Computed values

Cu$_2$HgO$_4$ [I4$_1$/a] / r²SCAN / Tr(κ$_L$)/3 of the isotopically pure material at room temperature (BTE, r2SCAN functional) 5.49 W/mK / r2SCAN BTE 4ph share of heat-carrying phonon scattering at room temperature 7 %